Formula  Space group  Case  Theory  Remark  net spin moment [μB/atom]
tetragonal TiFeO4  No. 119  -  r2SCAN+U  -  0.67
Nd2O3  Ia-3  -  r²SCAN  4f moments left out  0.00
hexagonal CaAs2O6  No. 193  -  r²SCAN  -  0.00
cubic GaAlV6  No. 200  on the lattice of V6AlSn  GGA-PBEsol  -  0.18
trigonal Al3Zr5C7  No. 156  -  r²SCAN  -  0.00
tetragonal Pd4MnTi3  No. 123  -  r²SCAN  -  0.26
orthorhombic FeScB2  No. 62  -  r²SCAN  -  0.27
Y10Sn3Sb3  P-62m  -  r²SCAN  the magnetic order is undecided  0.00
tetragonal Rh4CoV4  No. 139  -  r²SCAN  -  0.14
MnNi5  Amm2  -  r²SCAN  -  1.19
rhombohedral Bi14Te13S8  No. 146  -  r2SCAN+rVV10  -  0.00
orthorhombic CuUKS3  No. 63  +1.5% uniaxial strain along [001], other dimensions held  HSE  -  0.33
orthorhombic Au3BaLi2  No. 63  -  r2SCAN+rVV10  -  0.00
tetragonal InZnHgAgS4  No. 82  -  r²SCAN  -  0.00
orthorhombic TiLaN2  No. 59  -  r²SCAN  -  0.00
cubic IrCaF6  No. 225  -  r²SCAN  -  0.12